Calculated properties

| crystal | space group | functional | result |
|---|---|---|---|
| Ag2PSe3 | P312 | r2SCAN+D4 | ρ_calc 5.71 g cm⁻³; formation energy ΔEcp relative to the most competing phases 36 meV atom⁻¹ |
| In2GaN3 | Immm | PBEsol | ρ_calc 8.163 g cm⁻³; average nearest-neighbor distance 2.204 Å; lattice constant a 3.179 Å; unit-cell parameter b 4.552 Å; lattice constant c 9.597 Å; ⟨d⟩ from the In site to its 6 NNs 2.295 Å |
| FeTe3I2 | Cmcm | r2SCAN | ρ_calc 4.62 g cm⁻³; formation energy ΔEcp relative to the most competing phases 208 meV atom⁻¹; E_coh 2.32 eV/atom |
| TiCu2Zn | Fm-3m, cubic | r2SCAN | ρ_calc 7.64 g cm⁻³; formation energy ΔEcp relative to the most competing phases -25 meV atom⁻¹; E_coh 3.68 eV/atom; Fermi-level density of states 0.39 per eV per atom |